alpha-LiAlO2 (R-3m, No. 166); GGA-PBEsol; volume of the conventional unit cell (hexagonal axes, 12 atoms) 96.56 Å³
SiGe2N4 (P21/m); PET-MAD-S 1.6 (machine-learned potential); volume of the conventional unit cell (14 atoms) 162.7 Å³; volume per atom 11.62 Å³
Ti2VMoSi8 (C222, No. 21); GGA-PBE; conventional cell volume 328.6 Å³; number of formula units Z 2
CaRuCu2 (R3m); HSE; volume of the unit cell (hexagonal axes) 228.4 Å³; number of atoms in the cell 12; volume per atom 19.03 Å³